Simulation summary

formula, symmetry, theory, net magnetic moment μ [μB/atom]
AuCuFe2O4, P-6m2, SCAN+rVV10, 1.2
LaCu3O4, Pm-3n, DFT-r2SCAN, 0.0
Y2Rh3In5, Cmc2_1, DFT-r2SCAN, 0.0
ScAlZrSe5, P21/m, r2SCAN+rVV10, 0.0
Y4Rh3, R-3m, DFT-PBEsol, 0.0
TlBiCo2Cl8, R-3, r2SCAN+U+rVV10, 0.0
Sr2CuO2(CO3), I4/m, r2SCAN+U, 0.0
Tl3NpSb3Se8, R-3m, r2SCAN+rVV10, 0.0